[rMS-RPBEl] Au3Pt2 (No. 166): unit cell volume (hexagonal axes, Z = 3) = 242.4 Å³, volume per atom = 16.16 Å³
[r2SCAN+rVV10] Al2SiTe (No. 122): unit cell volume = 419.0 Å³, number of formula units Z = 4
[r2SCAN+rVV10] AgAlCu2 (No. 123): unit cell volume = 54.14 Å³, number of formula units Z = 1
[r2SCAN+rVV10] La3SeS2 (Immm): cell volume V (Z = 2) = 314.2 Å³, volume per atom = 26.18 Å³
[MACE-MPA-0 (machine-learned potential)] Al2BLuO6 (No. 155): unit cell volume (hexagonal axes, Z = 3) = 285.2 Å³
[r²SCAN] BBr3O7Pb7 (No. 15): volume of the conventional unit cell = 3142 Å³, number of atoms in the cell = 144, volume per atom = 21.82 Å³
[r²SCAN] B4Be2Mo5 (No. 65): unit-cell volume (22 atoms) = 224.4 Å³
[HSE] AuBrRb2 (No. 63): unit cell volume = 652.0 Å³, number of atoms in the cell = 16, volume per atom = 40.75 Å³
[GGA-PBEsol] Al4CoNi2Rh (No. 42): volume of the conventional unit cell = 770.6 Å³, number of atoms in the cell = 64, volume per atom = 12.04 Å³
[r²SCAN] Hf5LiO30YZr10 (No. 1): cell volume V = 571.1 Å³, number of formula units Z = 1
[r²SCAN] AlCe3FeS7 (No. 173): volume of the conventional unit cell (24 atoms) = 533.8 Å³
[r²SCAN] CdZn2STeSe (C2): unit-cell volume (Z = 4) = 609.4 Å³
[r²SCAN] Hf3Cu4Si4 (Immm): cell volume V (22 atoms) = 319.2 Å³
[HISS] CdMgS3Zn (No. 8): volume of the unit cell = 267.2 Å³, number of atoms in the cell = 12
[GGA-PBEsol] GeSiO4 (I-4m2): unit cell volume = 115.0 Å³, number of formula units Z = 2, volume per atom = 9.580 Å³
[EAM (force field)] Au2Mg (No. 227): cell volume V = 449.5 Å³, number of atoms in the cell = 24, volume per atom = 18.73 Å³
[LDA] Bi2CaMg2 (No. 164): volume of the unit cell = 143.6 Å³, number of atoms in the cell = 5, volume per atom = 28.71 Å³
[PET-OMat-S (machine-learned potential)] AsLiPd5 (No. 123): cell volume V = 110.1 Å³, number of formula units Z = 1
[GGA-PBEsol] SeV3 (No. 223): volume of the conventional unit cell = 101.6 Å³, number of formula units Z = 2
[PET-OMat-S (machine-learned potential)] GeNi4Si3 (No. 146): cell volume V (hexagonal axes) = 284.9 Å³, number of formula units Z = 3
[r2SCAN+rVV10] CaLaNi2Si4 (No. 38): unit cell volume = 275.9 Å³, number of atoms in the cell = 16, volume per atom = 17.24 Å³
[r²SCAN] H6MgNi3 (No. 146): unit cell volume (hexagonal axes, Z = 3) = 202.5 Å³
[AM05] Au3CuSb4Sn4 (No. 215): volume of the conventional unit cell (12 atoms) = 296.1 Å³
[HSE] Hf3O8Zr (No. 1): unit cell volume = 134.0 Å³, number of formula units Z = 1, volume per atom = 11.17 Å³
[r²SCAN] Li6O24SbV5Zn6 (No. 1): unit cell volume (42 atoms) = 552.3 Å³
[WC] AgAlSe2 (No. 84): unit cell volume (8 atoms) = 224.9 Å³, volume per atom = 28.11 Å³
[GGA-PBEsol] BiMgRb (No. 129): volume of the unit cell (6 atoms) = 210.6 Å³, volume per atom = 35.11 Å³
[MACE-MPA-0 (machine-learned potential)] AlAs3In3P (No. 160): unit cell volume (hexagonal axes, 24 atoms) = 652.6 Å³
[r²SCAN] Na4BiH (P-6): unit cell volume (6 atoms) = 175.7 Å³, volume per atom = 29.28 Å³
[WC] Cd3MgTe4 (No. 25): cell volume V = 276.2 Å³, number of formula units Z = 1
[r2SCAN+rVV10] LaLuO7Zr2 (No. 74): conventional cell volume (44 atoms) = 592.8 Å³
[HSE] AgAlScSn (No. 47): unit cell volume (4 atoms) = 78.17 Å³